First-principles data

[r2SCAN meta-GGA] Al2B3N5 (Imm2, no. 44), +2% biaxial strain in the (001) plane: lowest optical phonon at the zone centre (negative if imaginary) = 264.6 cm⁻¹, mean lattice thermal conductivity at 300 K = 66.41 W/(m K), mean lattice thermal conductivity at 300 K with a single isotope of each element = 68.56 W/(m K)
[DFT (PBEsol)] LiKCsP (R3m, no. 160): lowest optical phonon at the zone centre (negative if imaginary) = 68.38 cm⁻¹
[rVV10] Ti2VS3Se3 (P3m1, no. 156): lowest optical phonon at the zone centre (negative if imaginary) = 25.77 cm⁻¹
[r2SCAN meta-GGA] Sn2BaTl2Te4 (C2/m, no. 12), -1.5% uniaxial strain along [010]: lowest optical phonon at the zone centre (negative if imaginary) = 20.01 cm⁻¹